Ca2CdC3N6 (space group No. 12) | GGA-PBEsol (remark: doubtful: it relaxed to a cell whose proportions differ from the given one's by over 8%) | average linear thermal expansion coefficient at 300 K 9.764 10⁻⁶/K | Grüneisen parameter at 300 K 1.048 | C_p(300 K) 208.8 J/(mol K) | standard entropy at 298.15 K 229.7 J/(mol K)
PdAl2 (space group No. 225) | PET-OMAD-S (machine-learned potential) | average linear thermal expansion coefficient at 300 K 6.303 10⁻⁶/K | Grüneisen parameter at 300 K 1.040 | C_p(300 K) 68.55 J/(mol K) | standard entropy at 298.15 K 83.19 J/(mol K)